AgNbOH3 (P-1) by GGA-PBE => unit-cell volume 142.1 Å³, number of atoms in the cell 12
HgCdSeTe (P2221) by PET-OMat-S (machine-learned potential) => unit cell volume 267.5 Å³, number of formula units Z 2